Cs2UI5Cl (I4mm) by r2SCAN+U -> U-projected spin moment magnitude from a calculation with spin-orbit coupling 1.80 μB